At the PBEsol+DMFT level, the (110) surface of NbNi [P4/mmm, No. 123] (5.7 Å thick layer) shows a Sommerfeld coefficient γ of 6.406 mJ/(mol K²).